Computed values

According to r2SCAN+rVV10 with HSE06 band edges, substitutional N on the Se site (N_Se) in BeCd4Se5 in I-4, tetragonal (at (x, y, z) = (0.09, 0.82, 0.78), Wyckoff 8g) (remark: further charges may be stable) has an ε(+1/-1) − Ev of 0.13 eV and an Ec − ε(+1/-1) of 1.84 eV.